Compound  Symmetry  Functional  Result
wurtzite SZn  P6$_3$mc  DFT-PBEsol  unit cell volume 76.66 Å³; number of atoms in the cell 4
Cs3PaF8  C2/c  DFT-r2SCAN  unit-cell volume 1076 Å³; number of formula units Z 4; volume per atom 22.42 Å³
BaLa2MgO5  I4/mcm  r2SCAN+rVV10  unit cell volume 549.7 Å³; number of atoms in the cell 36
AgGaOS  R3m  MACE-MPA-0 (machine-learned potential)  cell volume V (hexagonal axes) 177.0 Å³; number of formula units Z 3; volume per atom 14.75 Å³
As$_3$Be$_2$PSn$_2$  C2  DFT-r2SCAN  unit cell volume (16 atoms) 345.9 Å³
BeNiRuSi  F$\bar{4}$3m  DFT-r2SCAN  volume of the unit cell (Z = 4) 170.7 Å³; volume per atom 10.67 Å³
Al$_6$MgSc  P4/mmm  SOGGA11  unit cell volume 147.3 Å³; number of formula units Z 1; volume per atom 18.41 Å³
PbThI6  P-31c  r2SCAN+rVV10  volume of the unit cell 709.8 Å³; number of formula units Z 2
HgMgTe$_4$Zn$_2$  C2  DFT-r2SCAN  unit cell volume 502.8 Å³; number of formula units Z 2
B2 CaPd  -  DFT-r2SCAN  cell volume (2 atoms) 43.38 Å³
BiSe$_4$Y$_6$  Cmcm  r2SCAN+rVV10  unit cell volume (Z = 4) 1123 Å³
CNNbW  Cm  SevenNet-l3i5 (machine-learned potential)  volume of the conventional unit cell 87.58 Å³; number of atoms in the cell 8
LaSi$_2$Tc$_2$  I4/mmm  DFT-r2SCAN  volume of the conventional unit cell 184.4 Å³; number of atoms in the cell 10; volume per atom 18.44 Å³
Al$_3$Ta  I4/mmm  optB86b-vdW  unit cell volume 253.2 Å³; number of atoms in the cell 16
ScYO2  R-3m  DFT-HSE06  unit cell volume (hexagonal axes) 186.3 Å³; number of formula units Z 3; volume per atom 15.52 Å³
BiF$_2$O$_2$Y  P$\bar{4}$m2  DFT-r2SCAN  unit cell volume (6 atoms) 84.30 Å³
CrMn$_3$S$_4$  I222  r2SCAN+rVV10  unit cell volume 329.8 Å³; number of formula units Z 2; volume per atom 20.61 Å³
B$_6$MnTi$_2$  R$\bar{3}$m  DFT-r2SCAN  unit-cell volume (hexagonal axes) 226.8 Å³; number of formula units Z 3; volume per atom 8.399 Å³
B20 CoGe  P213  DFT (LDA)  cell volume 92.67 Å³; number of atoms in the cell 8
Ba5Pt2Au2  Cmce  DFT-r2SCAN  unit cell volume 1214 Å³; number of formula units Z 4
AlTi$_2$Zn$_2$  P4/m  DFT-r2SCAN  cell volume V (10 atoms) 153.1 Å³; volume per atom 15.31 Å³
MoW2O9  Cmmm  DFT-PBEsol  unit cell volume (Z = 2) 358.5 Å³
Bi2In2Ga2Se9  C2/m  HSE06+D3  volume of the unit cell (30 atoms) 771.6 Å³
AgCu$_2$Se$_4$Ti  I$\bar{4}$2m  DFT-PBEsol  cell volume 354.6 Å³; number of atoms in the cell 16